## Rb3O4F (I4/mmm, tetragonal)
HSE06 results
unit cell volume (Z = 2): 331.4 Å³

## Sc2Pd2Sn (R-3m, rhombohedral)
r²SCAN+SOC results
unit cell volume (hexagonal axes): 274.6 Å³
number of formula units Z: 3
volume per atom: 18.30 Å³

## LiMgN (P42/mmc, tetragonal)
r²SCAN+rVV10 results
unit cell volume: 61.26 Å³
number of formula units Z: 2
volume per atom: 10.21 Å³

## CrAl3 (I4/mmm, tetragonal)
r²SCAN results
unit cell volume: 117.6 Å³
number of formula units Z: 2

## monoclinic InGaO3 (C2/m, monoclinic)
r²SCAN results
unit cell volume (20 atoms): 246.7 Å³

## Al4AsS3 (I4/mmm, tetragonal)
HISS results
unit cell volume: 273.3 Å³
number of atoms in the cell: 16

## Ga3Ni2 (P-3m1)
PBEsol results
unit cell volume (Z = 1): 67.50 Å³
volume per atom: 13.50 Å³

## Cu5Pb (R32, rhombohedral)
r²SCAN results
unit cell volume (hexagonal axes): 248.7 Å³
number of atoms in the cell: 18
volume per atom: 13.82 Å³

## Rh5Ge3 (Pbam)
r²SCAN results
unit cell volume (16 atoms): 226.9 Å³

## AuCuIn2Si4 (P3m1, trigonal)
PBEsol results
unit cell volume (Z = 1): 150.6 Å³

## Pt2Al3 (P-3m1, trigonal)
r²SCAN results
unit cell volume (5 atoms): 79.68 Å³
volume per atom: 15.94 Å³

## Na2PbO2 (P-1, triclinic)
r²SCAN+rVV10 results
unit cell volume: 327.4 Å³
number of formula units Z: 4

## B6Sb (R-3m)
PBE+D3 results
unit cell volume (hexagonal axes, 42 atoms): 440.8 Å³
volume per atom: 10.50 Å³

## PtRhO2 (P63/mmc, hexagonal)
r²SCAN results
unit cell volume (Z = 2): 95.20 Å³

## TiMoRu2 (P4/mmm)
MACE-MPA-0 (machine-learned potential) results
unit cell volume (Z = 1): 58.10 Å³

## Zr2Nb3C2N3 (Cm)
PET-OMAD-S (machine-learned potential) results
unit cell volume: 225.9 Å³
number of atoms in the cell: 20
volume per atom: 11.29 Å³